First-principles data

Task: estimate the RPBE result for MoRu$_{3}$(0001) [P-6m2, no. 187].
Answer: RPBE E$_{ad}$(CO) -1.642 eV